DFT-r2SCAN run on TiNb3C2N2 (P-6m2, hexagonal) finished: unit cell volume (8 atoms) = 85.28 Å³
DFT-HSE06 run on Sn2GeO4 (P2_1/c, monoclinic) finished: unit cell volume = 212.7 Å³, number of formula units Z = 2
revPBE run on fcc platinum finished: unit cell volume (4 atoms) = 63.26 Å³, volume per atom = 15.82 Å³
DFT-r2SCAN run on LaSnBi (P4/nmm) finished: unit cell volume = 191.6 Å³, number of atoms in the cell = 6
DFT-PBEsol run on Zn3Se2Te (Imm2, orthorhombic) finished: unit cell volume (12 atoms) = 289.4 Å³
DFT-r2SCAN run on Mg16Ge10Si6AsN31 (P1, triclinic) finished: unit cell volume = 739.8 Å³, number of atoms in the cell = 64
DFT-r2SCAN run on gadolinium metaborate (GdB3O6) (C2/c, monoclinic) finished: unit cell volume (Z = 4) = 392.0 Å³
DFT-r2SCAN run on ordered Sn0.125Ge0.125Si0.75 (Pm, monoclinic) finished: unit cell volume = 176.2 Å³, number of atoms in the cell = 8
DFT-PBEsol run on Ti6Ge2Pt (P-62m, hexagonal) finished: unit cell volume (Z = 1) = 144.2 Å³, volume per atom = 16.02 Å³
DFT-PBEsol run on GaAl3SbAs3 (P3m1, trigonal) finished: unit cell volume (8 atoms) = 195.6 Å³, volume per atom = 24.45 Å³
DFT-r2SCAN run on HfSiO4 (P4/mmm) finished: unit cell volume (Z = 1) = 55.97 Å³
rev-vdW-DF2 run on hexagonal gallium monosulfide finished: unit cell volume = 173.3 Å³, number of formula units Z = 4, volume per atom = 21.67 Å³